When VCrC [P21212] is calculated with r2SCAN, the net magnetic moment is 0.00 μB per formula unit.